Calculated properties

Mg7InSn2 (space group I4/mmm) | r2SCAN | G-modulus: 21.8 GPa | Young's modulus (Y): 56.3 GPa | Poisson's ratio σ: 0.29 | crystallographic density Dx: 3.56 g/cm³ | modulus of hydrostatic compression: 44.8 GPa | Ranganathan–Ostoja-Starzewski anisotropy index: 0.58
Heusler LaAu2In | r2SCAN | G-modulus: 11.0 GPa | Young's modulus (Y): 31.6 GPa | Poisson's ratio σ: 0.44 | crystallographic density Dx: 11.5 g/cm³ | modulus of hydrostatic compression: 83.3 GPa | Ranganathan–Ostoja-Starzewski anisotropy index: 1.4
Cs4K2Au (space group I4/mmm, No. 139) | r2SCAN | G-modulus: 1 GPa | Young's modulus (Y): 3 GPa
Cr2TiSe4 (space group C2/m, No. 12) | r2SCAN | G-modulus: 44 GPa | Young's modulus (Y): 110 GPa
CaSi2O5 (space group Pbam, No. 55) | r2SCAN | G-modulus: 126 GPa | Young's modulus (Y): 314 GPa
ZnAlRhO4 (space group Imma, No. 74) | r2SCAN | G-modulus: 87 GPa | Young's modulus (Y): 228 GPa
YNi2Al9 (space group I41/amd, No. 141) | r2SCAN | G-modulus: 40.9 GPa | Young's modulus (Y): 109 GPa | Poisson's ratio σ: 0.33 | crystallographic density Dx: 3.96 g/cm³ | modulus of hydrostatic compression: 107 GPa | Ranganathan–Ostoja-Starzewski anisotropy index: 0.41
Hf2TcOs (space group Fm-3m, No. 225) | r2SCAN | G-modulus: 106 GPa | Young's modulus (Y): 273 GPa
U2Pt2In (space group P4/mbm, No. 127) | r2SCAN | G-modulus: 38 GPa
BiAuO3 (space group Pbcm, No. 57) | r2SCAN | G-modulus: 36 GPa | Young's modulus (Y): 95 GPa
TiCu5Ga2 (space group P4/mmm, No. 123) | r2SCAN | G-modulus: 40.7 GPa | Young's modulus (Y): 112 GPa | Poisson's ratio σ: 0.37 | crystallographic density Dx: 8.19 g/cm³ | modulus of hydrostatic compression: 147 GPa | Ranganathan–Ostoja-Starzewski anisotropy index: 11
Zr3ZnIn2 (space group P4/mmm, No. 123) | r2SCAN | G-modulus: 51.4 GPa | Young's modulus (Y): 132 GPa | Poisson's ratio σ: 0.29 | crystallographic density Dx: 7.60 g/cm³ | modulus of hydrostatic compression: 103 GPa | Ranganathan–Ostoja-Starzewski anisotropy index: 0.59
KYS2 (space group R-3m, No. 166) | r2SCAN+rVV10 | G-modulus: 32 GPa | Young's modulus (Y): 79 GPa
B1 HfC | r2SCAN | G-modulus: 195 GPa | Young's modulus (Y): 463 GPa | Poisson's ratio σ: 0.19 | crystallographic density Dx: 12.7 g/cm³ | modulus of hydrostatic compression: 246 GPa | Ranganathan–Ostoja-Starzewski anisotropy index: 0.01 [measured: shear modulus 195 GPa (B1 NaCl, 298 K), Young's modulus 424 GPa (rock salt), Poisson's ratio 0.17 (rock salt), density 12.6 g/cm³ (NaCl type), bulk modulus 241 GPa (298 K)]
Al6NbW2O9 (space group P-3), no spin | r2SCAN | G-modulus: 120 GPa | Young's modulus (Y): 308 GPa
Ti2CdC (space group P63/mmc, No. 194) | r2SCAN | G-modulus: 70.5 GPa | Young's modulus (Y): 178 GPa | Poisson's ratio σ: 0.26 | crystallographic density Dx: 6.13 g/cm³ | modulus of hydrostatic compression: 123 GPa | Ranganathan–Ostoja-Starzewski anisotropy index: 1.0
CaAlSiH (space group P3m1, No. 156) | r2SCAN | G-modulus: 42.7 GPa | Young's modulus (Y): 103 GPa | Poisson's ratio σ: 0.21 | crystallographic density Dx: 2.29 g/cm³ | modulus of hydrostatic compression: 52.4 GPa | Ranganathan–Ostoja-Starzewski anisotropy index: 0.94
SrMg2Ir2 (space group I4/mmm, No. 139) | r2SCAN | G-modulus: 35.0 GPa | Young's modulus (Y): 91.9 GPa | Poisson's ratio σ: 0.31 | crystallographic density Dx: 8.18 g/cm³ | modulus of hydrostatic compression: 80.1 GPa | Ranganathan–Ostoja-Starzewski anisotropy index: 0.26
Ca2Sn2Bi (space group P4/mbm) | r2SCAN+rVV10 | G-modulus: 16.8 GPa | Young's modulus (Y): 44.9 GPa | Poisson's ratio σ: 0.33 | crystallographic density Dx: 5.86 g/cm³ | modulus of hydrostatic compression: 44.9 GPa | Ranganathan–Ostoja-Starzewski anisotropy index: 3.4
Ag5BS4 (space group Pmmn) | r2SCAN | G-modulus: 17.6 GPa | Young's modulus (Y): 48.3 GPa | Poisson's ratio σ: 0.37 | crystallographic density Dx: 6.10 g/cm³ | modulus of hydrostatic compression: 59.6 GPa | Ranganathan–Ostoja-Starzewski anisotropy index: 0.70
NbMn2Ni9 (space group P4/mmm, No. 123) | r2SCAN | G-modulus: 100 GPa | Young's modulus (Y): 256 GPa
Hf4GaC2P (space group P-6m2, No. 187) | r2SCAN | G-modulus: 117 GPa | Young's modulus (Y): 284 GPa | Poisson's ratio σ: 0.21 | crystallographic density Dx: 11.1 g/cm³ | modulus of hydrostatic compression: 166 GPa | Ranganathan–Ostoja-Starzewski anisotropy index: 0.04
YMg4Pt5 (space group P4/mmm) | r2SCAN | G-modulus: 28.1 GPa | Young's modulus (Y): 78.4 GPa | Poisson's ratio σ: 0.40 | crystallographic density Dx: 11.5 g/cm³ | modulus of hydrostatic compression: 126 GPa | Ranganathan–Ostoja-Starzewski anisotropy index: 24
MgHg2CdS4 (space group I-42m, No. 121) | r2SCAN | G-modulus: 16 GPa | Young's modulus (Y): 45 GPa